Computed values

Formula, Space group, System, Functional, Lattice thermal conductivity along the a axis [W/m-K], Lattice thermal conductivity κl in the b direction [W/m-K], Lattice thermal conductivity along the c axis [W/m-K]
KV(SO4)2, R-3, at 300 K, r2SCAN+U, 3.1, 3.1, 0.93